First-principles data

* Ir4 La3 Mg4 (No. 71): r²SCAN colour CIELAB (L*) 81, colour CIELAB (a*) 1, colour CIELAB (b*) 3, colour CIELAB (C*) 3
* Ba2 Cl7 Gd1 (No. 14): r2SCAN+rVV10 electron density of states mass 38 m_e, effective density of conduction states at 300 K 5.9e+21 per cm³, distance to the next conduction band of its spin 0.00 eV, distance to the conduction bottom of the other spin 1.16 eV, hole mass 14 m_e, hole density of states mass 7.8 m_e
* Ca₃V₂O₈ (calcium orthovanadate) (No. 12), holes: HSE06 + SOC Seebeck coefficient at 600 K (doping 1e+18 per cm³) 794 μV/K, Seebeck coefficient at 600 K (doping 1e+19 per cm³) 595 μV/K, Seebeck coefficient at 600 K (doping 1e+20 per cm³) 398 μV/K, Seebeck coefficient at 600 K (doping 1e+21 per cm³) 210 μV/K
* LiTa3O8 (C2/c), Ce on Li's site: r2SCAN with HSE06 band edges (remark: further charges may be stable) zero phonon line (hole capture at charge +2) 2.99 eV, relaxation energy (hole capture at charge +2) 0.82 eV, mean phonon energy (hole capture at charge +2) 77 meV, lower bound on the Huang Rhys factor (hole capture at charge +2) 10.7, classical barrier to nonradiative capture (hole capture at charge +2) 1.42 eV, emission peak if radiative (hole capture at charge +2) 2.16 eV
* Ag4 In1 La2 Sn3 (No. 115): r²SCAN bulk modulus 73 GPa
* Al2 Mg2 S3 Te2 (No. 164): r2SCAN+rVV10 highest phonon frequency 570 cm-1, mean phonon frequency 211 cm-1, Debye temperature of the mean phonon frequency 406 K, widest phonon gap 156 cm-1, zero point energy 39.3 meV/atom, isochoric specific heat at 298 K 0.445 J/(g K)
* Cu1 Ge1 Ir1 S4 (No. 74): r2SCAN + SOC (remark: The undoped crystal's own electrons and holes change the coefficient by 10 μV/K or more up to 10¹⁹ per cm³ at 900 K, and the second set's often at heavier doping and lower temperature too. Those values, of which some even have their sign reversed, hang on the gap, and on giving electrons and holes the same relaxation time. r2SCAN usually makes a gap too narrow. HSE06 gives these bands a gap of 1.37 eV) undoped conductivity over relaxation time (a, 600 K) 0.0026 ×10¹⁸ per Ω m s, undoped conductivity over relaxation time (a, 900 K) 0.066 ×10¹⁸ per Ω m s, undoped conductivity over relaxation time (b, 600 K) 0.0041 ×10¹⁸ per Ω m s, undoped conductivity over relaxation time (b, 900 K) 0.093 ×10¹⁸ per Ω m s, undoped conductivity over relaxation time (c, 600 K) 0.0029 ×10¹⁸ per Ω m s, undoped conductivity over relaxation time (c, 900 K) 0.072 ×10¹⁸ per Ω m s
* RbCrSe2 (R-3m): r2SCAN+rVV10 effective density of valence states at 300 K 8.6e+19 per cm³, distance to the next valence band of its spin 0.00 eV, distance to the valence top of the other spin 0.11 eV
* ordered Cs₀.₅Rb₁.₅MgPb (No. 6): HSE calculated band gap 0.14 eV
* Ga10 O20 Sr3 Ti1 (No. 12): r²SCAN electron effective mass 3.20 electron masses
* Mg1 Se3 Zn2 (No. 9), lithium-on-zinc substitution, 4a position with (x, y, z) = (0.0, 0.25, 0.5): r2SCAN with HSE06 band edges (remark: further charges may be stable) zero phonon line (electron capture at charge 0) 2.35 eV
* F4 Mn1 Sb1 (No. 141): HSE calculated least direct gap 1.50 eV, calculated band gap with spin-orbit coupling 1.46 eV
* epsilon-gallium telluride (No. 187): r2SCAN+rVV10 energy above hull 0.0 meV/atom, cohesive energy 3.18 eV/atom, density 5.40 g/cm³, formation energy with spin-orbit coupling -0.405 eV/atom; vs expt.: GaTe (C2/m): formation enthalpy = -78.8 kJ/mol (298 K, calorimetry); GaTe (monoclinic, C2/m): density = 5.44 g/cm³
* B2 Ca2 Rh5 Sn1 (No. 127): r²SCAN (remark: metallic, and in good metals electrons carry most of the heat) bulk over shear modulus 2.31, longitudinal sound speed 5.55 km/s, transverse sound speed 2.91 km/s, mean sound speed 3.26 km/s, Debye temperature 397 K, minimum lattice thermal conductivity 1.1 W/(m K)
* O9 P2 Sn4 (No. 14): r²SCAN mean Bader charge (Sn) 1.46 e, mean Bader charge (P) 3.87 e, mean Bader charge (O) -1.51 e
* PbBi₂Te₄/BiTeBr bilayer: r2SCAN+rVV10 (remark: unreliable, as it has next to no gap) binding energy 11.11 meV/Å², spacing 3.452 Å
* Cu1 Ni4 Sb1 (No. 12): r²SCAN resistivity times mean free path along worst axis 12.4 ×10⁻¹⁶ Ω m²
* Ba4 O2 Rh1 (No. 63): r2SCAN+rVV10 formation energy -1.61 eV per atom
* Ga8P4As3Sb (P3m1): r²SCAN median energy of the optical transitions 4.369 eV
* zircon-type dysprosium vanadate, 300 K: r²SCAN cubic forces at classical thermal displacements percent of harmonic 14, four phonon percent of heat carrying phonons scattering 7, tunnelling percent of conductivity 4
* La1 Ni5 Si3 (No. 63): r²SCAN plasma frequency 2.68 eV, rms Fermi velocity 3.03 ×10⁵ m/s, resistivity times mean free path 22.5 ×10⁻¹⁶ Ω m², lowest plasma frequency 2.35 eV, highest plasma frequency 3.07 eV, resistivity times mean free path along best axis 17.3 ×10⁻¹⁶ Ω m²
* melt-quenched amorphous O₆₀Sr₂₀Ti₂₀, tantalum-on-titanium substitution: HSE (remark: this method missed its lab check; a learned potential made the glass; only 2 of 6 sites gave a value) standard deviation over sites of the vertical level above valence band (charge -1 to 0) 0.23 eV
* CaSeO3 (P21/c): r²SCAN mean phonon frequency (Ca) 205 cm-1, mean phonon frequency (Se) 266 cm-1, mean phonon frequency (O) 416 cm-1
* C₄H₁₄Li₂O₁₂P₄ (No. 15), holes: r2SCAN + SOC Seebeck coefficient at 300 K (doping 1e+18 per cm³) 677 μV/K, Seebeck coefficient at 300 K (doping 1e+19 per cm³) 480 μV/K, Seebeck coefficient at 300 K (doping 1e+20 per cm³) 290 μV/K, Seebeck coefficient at 300 K (doping 1e+21 per cm³) 138 μV/K
* I-42d ZnSnP2(100) on I-4 Cu2ZnSnS4(100): r2SCAN+rVV10 work of separation 1.88 J/m², shortest distance across 2.22 Å, interface dipole -0.133 eV
* Ba3 O5 Pt1 (No. 127): r²SCAN nearest neighbours (Pt–O) 1.93 Å, nearest neighbours (Ba–O) 2.62 Å
* Ag1 Cd1 Na1 S1 Se1 (No. 156), superlattice with a 2 + 2 repeat: r2SCAN-L volume 22.9 Å³ per atom
* Cu1 Ga1 In1 O4 (No. 160): r2SCAN+U energy above hull 68 meV/atom, density 6.41 g/cm³
* Ag4 Al2 Y1 (No. 139): r²SCAN bulk modulus 102 GPa
* Li2BaSrGa2N4 (P21/c): r2SCAN+rVV10 density 5.20 g/cm³, energy above competing phases 39 meV/atom, cohesive energy 4.01 eV/atom
* Fm-3m Ni(111) on P63mc ZnO(0001)A: r2SCAN+rVV10 with HSE06 band edges (remark: this method failed a lab check: a barrier's change between two metals on one substrate) electron barrier 0.690 eV, hole barrier 1.83 eV; vs expt.: Ni on ZnO: Schottky barrier for electrons = 0.613 eV (MSM photodetector contact)
* Ca1 Ga4 Pt1 (No. 63): G0W0@r2SCAN lifetime of electrons at 2 eV by G0W0 14.0 fs, inelastic mean free path of electrons at 2 eV by G0W0 8.9 nm, inelastic mean free path of electrons at 5 eV by G0W0 1.3 nm, lifetime of holes at 2 eV by G0W0 8.1 fs, inelastic mean free path of holes at 2 eV by G0W0 4.4 nm